Simulation summary

* Rh₂Mn₂ZrHfGe₂ (P4̄m2): DFT-PBEsol ΔH_mix relative to ZrMnRhGe (F4̄3m) and HfMnRhGe (F4̄3m) -0.484 meV/atom